We ran r2SCAN+rVV10 on CaLa3Bi4 in Pm-3m, cubic and found that its band centre from the Fermi level (filled shells, Bi 6p) is -1.17 eV.
When SnSb2Te3 in P-3m1 is calculated with r2SCAN+rVV10, the band centre from the Fermi level (filled shells, Sb 5p) is -3.35 eV, the electrons per atom (filled shells, Te 5s) is 1.8, the band centre from the Fermi level (filled shells, Te 5s) is -11.13 eV, the electrons per atom (filled shells, Te 5p) is 4.2 and the band centre from the Fermi level (filled shells, Te 5p) is -2.64 eV.
We ran r2SCAN meta-GGA on Ti4SnSiC2 in P-6m2 and found that its band centre from the Fermi level (filled shells, Si 3p) is -3.13 eV, its electrons per atom (filled shells, C 2p) is 3.4 and its band centre from the Fermi level (filled shells, C 2p) is -3.67 eV.
When InHfS2 in R-3m, rhombohedral is calculated with r2SCAN meta-GGA, the band centre from the Fermi level (filled shells, S 3p) is -4.34 eV.